Calculated properties

## V0.375Ge0.625O2 in P42/mnm, random alloy
HSE results
calculated bandgap: 2.76 eV

## CaTiN2(100) slab in Pmmn, d_slab = 9.0 Å
LDA results
calculated direct gap Eg,dir: 1.413 eV

## Zr4VNi4P4 in I4/m
r²SCAN results
mean net atomic charge of Zr from Bader analysis: 1.48 e
mean net atomic charge of V from Bader analysis: 0.41 e
mean net atomic charge of Ni from Bader analysis: -0.14 e
mean net atomic charge of P from Bader analysis: -1.45 e

## potassium metavanadate (KVO3) in Pbcm
r²SCAN results
44 component of the elastic stiffness tensor in Voigt notation: 20.8 GPa
55 component of the elastic stiffness tensor in Voigt notation: 1.4 GPa
66 component of the elastic stiffness tensor in Voigt notation: 31.2 GPa